DFT results

Crystal  Symmetry  Theory  Result
Al4PAs3  Amm2  PET-MAD-S 1.6 (machine-learned potential)  conventional cell volume 357.1 Å³; number of formula units Z 2; volume per atom 22.32 Å³
PbSi2C2Sn  P3m1  PBEsol  conventional cell volume (6 atoms) 99.15 Å³
Ga2S2Se  P-3m1  PBE+D3(BJ)  conventional cell volume (Z = 1) 112.4 Å³; volume per atom 22.48 Å³
K2PtCl4  P4/mmm  PET-OMAD-S (machine-learned potential)  conventional cell volume (7 atoms) 199.6 Å³
NiCu2Fe5  R-3m  MACE-MPA-0 (machine-learned potential)  conventional cell volume (hexagonal axes, 24 atoms) 285.8 Å³; volume per atom 11.91 Å³
half-Heusler PdYSb  -  r2SCAN  conventional cell volume (12 atoms) 284.2 Å³
Nb6V  C2/m  MACE-MPA-0 (machine-learned potential)  conventional cell volume (14 atoms) 246.6 Å³
WGd6O12  R-3  r2SCAN+rVV10  conventional cell volume (hexagonal axes) 795.1 Å³; number of formula units Z 3
AlY3O6  Cm  PET-OMAD-S (machine-learned potential)  conventional cell volume 277.4 Å³; number of formula units Z 2
W12In11CuO48  Cm  r2SCAN+U  conventional cell volume 1740 Å³; number of formula units Z 2; volume per atom 12.08 Å³
Pb3SnSSe3  R3m  LDA  conventional cell volume (hexagonal axes, Z = 3) 625.4 Å³; volume per atom 26.06 Å³
SnAlPd4Ba2  P-3m1  r2SCAN  conventional cell volume (Z = 1) 200.5 Å³
Bi2Te3  R-3m  r2SCAN  conventional cell volume (hexagonal axes) 504.7 Å³; number of formula units Z 3
Sn3ZrO8  P2  MACE-MPA-0 (machine-learned potential)  conventional cell volume (12 atoms) 150.0 Å³
TlSe-type InTlSe2  -  r2SCAN+D3  conventional cell volume 448.0 Å³; number of formula units Z 4
Ge2HfZrO6  Pm  HSE06  conventional cell volume 141.1 Å³; number of atoms in the cell 10
Sn4RuMg  I4/mcm  PBEsol  conventional cell volume (Z = 4) 510.5 Å³; volume per atom 21.27 Å³
LiAs4O6Br  C2/m  r2SCAN+rVV10  conventional cell volume (24 atoms) 405.8 Å³
Bi3RbO4I2  Amm2  r2SCAN  conventional cell volume (Z = 2) 478.6 Å³; volume per atom 23.93 Å³
SnSiO4  P21/c  rigid-ion Morse (force field)  conventional cell volume 120.8 Å³; number of formula units Z 2; volume per atom 10.07 Å³
SbScO3  R3m  SOGGA11  conventional cell volume (hexagonal axes, 15 atoms) 240.6 Å³; volume per atom 16.04 Å³
SnMgCa3Te5  R3m  r2SCAN  conventional cell volume (hexagonal axes, Z = 6) 1879 Å³; volume per atom 31.31 Å³
Ga4Au2Ru2Cs  I4/mmm  r2SCAN+rVV10  conventional cell volume 371.7 Å³; number of atoms in the cell 18
BiLa2K3Te6  C2/m  r2SCAN+rVV10  conventional cell volume (Z = 2) 906.5 Å³; volume per atom 37.77 Å³
Ru2CaSrO6  C2/m  r2SCAN  conventional cell volume 461.7 Å³; number of formula units Z 4
Mo3Ti5  Im-3m  LDA  conventional cell volume 241.4 Å³; number of formula units Z 2; volume per atom 15.09 Å³
MgK2RbCl5  Immm  r2SCAN+rVV10  conventional cell volume (Z = 2) 509.8 Å³
La2PtO4  I4/mmm  r2SCAN  conventional cell volume (Z = 2) 209.4 Å³
Rb4Nb4SbO24B7  P1  r2SCAN  conventional cell volume (Z = 1) 568.4 Å³
PdCoFe2  P4/mmm  EAM (force field)  conventional cell volume 49.49 Å³; number of atoms in the cell 4
RbTlIn2Cl4  P2/m  PBEsol0+SOC  conventional cell volume (8 atoms) 259.9 Å³
NiIrScY  F-43m  SevenNet-l3i5 (machine-learned potential)  conventional cell volume 290.7 Å³; number of formula units Z 4